La5In3O [I4/mcm, no. 140] by r²SCAN -> formation energy from the elements -1.17 eV/atom
CaMnO2 [P4/mmm, no. 123], spin spiral with a rotation angle of 90° by GGA-PBEsol -> mean density of states in a window of roughly ±0.4 eV centred on E_F 0.266 states/eV per atom, highest spin magnetic moment among all atomic sites 3.000 Bohr magnetons, ΔE vs. the calculation with initially parallel spins -19.54 meV per Mn atom
CrSnSbO6 [P4_2nm, no. 102], temperature: 600 K by r2SCAN+U -> κ_L 15 W/m·K, lattice thermal conductivity κ_pure of isotopically pure material 15 W/m·K, lattice thermal conductivity κ_L for 100 nm grains 8.9 W/m·K, lattice thermal diffusivity 4.4 mm²/s, volumetric specific heat at constant volume 3.35 MJ/(m³ K), mode-heat-capacity-weighted average anharmonic linewidth as a percentage of frequency 1.6
GaPSSe3 [P1, no. 1], Cl dopant on a S site, 1 out of 6 by r²SCAN -> total magnetic moment per cell 1 Bohr magnetons, highest spin magnetic moment among all atomic sites 0.251 Bohr magnetons
Bi4Se3 [C2/m, no. 12] by PET-OMat-S (machine-learned potential) -> polycrystalline shear modulus in the Voigt-Reuss-Hill approximation 8.94 GPa, E_Hill 22.88 GPa, isotropic Poisson ratio (VRH) 0.279, v_L (polycrystal) 1.953 km s⁻¹, polycrystalline transverse sound velocity 1.081 km s⁻¹, Θ_D (elastic) 111.5 K
BaFe3Si3 [P6_3/m, no. 176] by r²SCAN -> ρ 4.51 g cm⁻³, energy above the convex hull of competing phases 284 meV atom⁻¹, cohesive energy per atom 4.34 eV/atom, Fermi-level density of states 0.32 per eV per atom
CuMgF6 [P312, no. 149] by r²SCAN -> mean atoms-in-molecules (AIM) basin volume for Cu 6.3 Å3, mean atoms-in-molecules (AIM) basin volume for Mg 4.7 Å3, mean atoms-in-molecules (AIM) basin volume for F 12.7 Å3
weberite-type Ag2NiGaF7 by HSE -> optical dielectric constant 2.48, refractive index (RI) 1.57, optical anisotropy Δn 0.012, normal-incidence reflectivity from ε_∞ 0.050, electronic polarisability 11.3 Å³ per formula unit